Calculated properties

formula; symmetry; case; theory; tensile surface stress τ averaged over in-plane directions [N/m]
BaLaAlTe4(0 0 1) surface; P2_1/m; Ba-terminated, with Te beneath; r2SCAN+rVV10; 0.2
SrCa2Zn4(0 1 1) surface; Immm; terminated by half a plane of Sr, with Zn beneath; r²SCAN; 0.0
BaNb2O6; Pmma; (001) surface, ending in half a plane of O over O; r²SCAN; 2.1
Ruddlesden-Popper SrLa2Al2O7(0 0 1) surface; -; O-terminated, with La beneath; r²SCAN; 2.5
Co3S4; Fd-3m; (111) surface, ending in half a plane of Co over S; r²SCAN; -1.5
CdZnSe2; Cm; (010) surface, ending in CdZnSe2 over CdZnSe2; r2SCAN+rVV10; 0.3
MgHfZrPd(1 0 0) surface; P4mm; terminated by half a plane of ZrPd, with MgHf beneath; r²SCAN; 2.2
Sr2Sn(Se4)(OH)6·6H2O(1 -1 0) surface; P-1; terminated by H (out of OH3), with O, H, Sr, OH2 (out of OH3) and 2 O beneath; r2SCAN+rVV10; 0.0
NpAl2(1 1 0) surface; Fd-3m; terminated by half a plane of Al, with NpAl beneath; r²SCAN; 0.7
Cu2HfIn(1 1 0) surface; Fm-3m; Cu2HfIn-terminated, with Cu2HfIn beneath; r²SCAN; 2.5
Ag3O4(1 1 -1) surface; P2_1/c; terminated by O (out of AgO), with Ag (out of AgO) and O beneath; r²SCAN; 0.5
CdSb2; Pna21; (100) surface, ending in CdSb over 2 Sb; r2SCAN+rVV10; 0.0
SrCoGa4(1 0 1) surface; Pmma; terminated by half a plane of Ga, with Sr beneath; r²SCAN; 0.8
MnTiF6(1 0 0) surface; Fm-3m; F-terminated, with MnTiF4 beneath; r2SCAN+U; 0.9
La3ZrSb5; P63/mcm; (10-10) surface, ending in La over Sb; r2SCAN+rVV10; 0.6
OsBr4(0 0 1) surface; Pbca; terminated by 2 Br, with Os beneath; r2SCAN+rVV10; 0.0
SrC18(0001) surface; P-62m; terminated by half a plane of Sr, with 6 C beneath; r2SCAN+rVV10; 1.2
Dy2AuAl6Si4(0001) surface; R-3m; Al-terminated, with Si beneath; r²SCAN; 1.6
Ca6Ag16N; Im-3m; (100) surface, ending in half a plane of Ca2Ag4 over 4 Ag; r²SCAN; 1.0
SrGaAlTe4; P4/nbm; (100) surface, ending in 2 Te over SrGaAl; r2SCAN+rVV10; 0.7
rock-salt LaTe; Fm-3m; (100) surface, ending in LaTe over LaTe; r2SCAN+rVV10; 1.4
Zr4Ir2N(1 0 0) surface; Fd-3m; terminated by half a plane of Zr, with Zr beneath; r²SCAN; 2.4
YPdIn(10-10) surface; P-62m; terminated by half a plane of YPdIn, with In beneath; r²SCAN; 0.8
Y4CuTe2Se(0 0 1) surface; P2/m; terminated by half a plane of Te, with 2 Y beneath; r2SCAN+rVV10; 0.5